Within HSE, interstitial N in amorphous Zr2Al2O7 (mean over sites) (remark: this method missed its lab check; a learned potential made the glass; only 2 of 6 sites gave a value) is found to have a vertical level above valence band (charge +1 to 0) of 4.43 eV and a vertical level below conduction band (charge +1 to 0) of 0.77 eV.